First-principles data

MnTi3S6 (R-3) was studied in r2SCAN meta-GGA, where its bulk over shear modulus equals 1.28, its longitudinal sound speed equals 5.71 km/s, its transverse sound speed equals 3.53 km/s, its mean sound speed equals 3.90 km/s, its Debye temperature equals 440 K and its minimum lattice thermal conductivity equals 1.0 W/(m K). Within r2SCAN meta-GGA, monoclinic SnMgRb (C2/m) is found to have a mean Bader charge (Rb) of 0.70 e, a mean Bader charge (Mg) of 1.42 e and a mean Bader charge (Sn) of -2.12 e.